Formula & Space group & Theory & Result & experiment \\
\hline
B1 LaAs & - & the RPA on formation and cohesion (on PBEsol's orbitals) & RPA formation energy -1.65 eV per atom & formation enthalpy = -73 kcal/mol (NaCl structure) \\
CoCuRbF$_{6}$ & C2/c, monoclinic & r²SCAN & mean atomic volume 14.8 Å³/atom & - \\